{"compound": "RbKMgSnTe4", "space_group": "P4222", "method": "revTPSS", "remark": "doubtful: it includes the strain energy of another functional's geometry", "energy relative to the I222 order [meV/atom]": 60.04}